Simulation summary

r2SCAN+rVV10 predicts that Ga3B4N4P3 (space group R3m) has a unit-cell parameter a of 2.976 Å, a unit-cell parameter c of 61.72 Å, a mass density of 4.224 g cm⁻³, a mean nearest-neighbor separation of 1.812 Å, a distance from phosphorus to the closest atom in its first coordination shell of 1.863 Å and a first-shell P bond distance (max.) of 1.964 Å.
HSE06 gives CaMnCr4Se8 (space group F-43m) (+1% strain applied along the [111] axis) a unit-cell parameter a of 10.90 Å, a mass density of 4.788 g cm⁻³, a mean nearest-neighbor separation of 2.566 Å, a distance from calcium to the closest atom in its first coordination shell of 2.708 Å, a first-shell Ca bond distance (max.) of 2.711 Å and an average lateral strain of -0.322 %.